| crystal | symmetry | theory | remark | result |
|---|---|---|---|---|
| BaSnF4 | Amm2 | r2SCAN meta-GGA | - | unit cell volume (Z = 2) 229.1 Å³ |
| W3SnS5Se3 | P3m1 | GFN1-xTB (tight binding) | doubtful: it relaxed to a cell whose proportions differ from the given one's by over 8% | conventional cell volume 213.1 Å³; number of atoms in the cell 12 |
| AgInTeSe | I2_12_12_1 | DFT (PBEsol) | - | cell volume V (Z = 4) 481.2 Å³; volume per atom 30.07 Å³ |
| K2SiS4 | C2 | r2SCAN meta-GGA | - | cell volume (28 atoms) 778.4 Å³ |
| Mn2SnSiO6 | Cmmm | r²SCAN+U+rVV10 | - | unit cell volume 223.0 Å³; number of formula units Z 2; volume per atom 11.15 Å³ |
| Nb2W3 | Fmmm | PET-MAD-S 1.6 (machine-learned potential) | - | volume of the conventional unit cell (20 atoms) 334.7 Å³ |
| AgAu2BiO | P4/nmm | r²SCAN+rVV10 | - | cell volume V (10 atoms) 172.3 Å³ |
| Au3Sb | Pmmn | r2SCAN meta-GGA | - | unit-cell volume 168.8 Å³; number of atoms in the cell 8 |
| K2TlCl3 | Immm | DFT-LDA | - | unit cell volume 347.9 Å³; number of formula units Z 2; volume per atom 28.99 Å³ |
| TaTi3Si4 | Pmmm | DFT (PBE) | - | volume of the conventional unit cell 120.4 Å³; number of atoms in the cell 8 |
| T1-phase NaNbO3 | - | MACE-MPA-0 (machine-learned potential) | - | cell volume V (40 atoms) 494.6 Å³; volume per atom 12.37 Å³ |
| LaY3Si4 | Cm | r2SCAN meta-GGA | - | conventional cell volume (Z = 4) 730.4 Å³; volume per atom 22.83 Å³ |
| Ba2Ag2Te2Se | C2/m | OFR2 | - | cell volume 457.0 Å³; number of formula units Z 2; volume per atom 32.65 Å³ |
| Rb5KAsBi | P3m1 | r2SCAN meta-GGA | - | unit cell volume (8 atoms) 373.9 Å³ |
| SrCoSi | P4/nmm | DFT-LDA | - | unit cell volume (6 atoms) 127.0 Å³ |
| Ba4PtSeBr2 | P2/m | r²SCAN+rVV10 | - | unit-cell volume (8 atoms) 291.8 Å³; volume per atom 36.47 Å³ |
| Li2RhCd | F-43m | r2SCAN meta-GGA | - | unit-cell volume 244.6 Å³; number of formula units Z 4; volume per atom 15.29 Å³ |
| Lu3AlO6 | Cm | DFT (PBEsol) | - | unit cell volume (Z = 2) 264.8 Å³; volume per atom 13.24 Å³ |
| Ta2ZrWC3 | R3m | r2SCAN meta-GGA | - | cell volume V (hexagonal axes) 263.0 Å³; number of formula units Z 3 |
| NiFeV4O12 | C2/m | r2SCAN meta-GGA | - | cell volume (36 atoms) 400.0 Å³; volume per atom 11.11 Å³ |
| Fe | Fm-3m | MEAM (force field) | - | volume of the unit cell 47.09 Å³; number of atoms in the cell 4 |
| Al2PSb | P3m1 | DFT (PBE) | - | unit-cell volume 100.7 Å³; number of formula units Z 1 |
| Ag10Te4SeS | C2 | PET-OMAD-S (machine-learned potential) | - | unit cell volume (32 atoms) 784.4 Å³ |
| GaInNSb | P3m1 | rVV10 | - | volume of the conventional unit cell (12 atoms) 253.6 Å³; volume per atom 21.14 Å³ |
| NaBaFe4As4 | Cmmm | r2SCAN meta-GGA | - | volume of the conventional unit cell (Z = 2) 413.0 Å³ |
| Mg6SSe2Te3 | Pm | PET-OMAD-S (machine-learned potential) | - | unit cell volume (12 atoms) 345.2 Å³ |
| Zn3InGaS6 | R3m | r2SCAN meta-GGA | - | unit cell volume (hexagonal axes) 678.2 Å³; number of formula units Z 3; volume per atom 20.55 Å³ |
| Li3Ca2Sc3 | Amm2 | HSE12s | - | unit-cell volume (16 atoms) 431.5 Å³ |
| BaSrSn | Imm2 | MACE-MPA-0 (machine-learned potential) | - | unit-cell volume 517.7 Å³; number of atoms in the cell 12; volume per atom 43.14 Å³ |
| H-phase Ti2AlC | - | r2SCAN meta-GGA | - | unit cell volume (Z = 2) 110.9 Å³; volume per atom 13.86 Å³ |
| Al4BCP | Imma | r2SCAN meta-GGA | - | unit cell volume (28 atoms) 396.8 Å³ |
| Hf2NbCN2 | Immm | PET-MAD-S 1.6 (machine-learned potential) | - | volume of the unit cell 139.6 Å³; number of atoms in the cell 12 |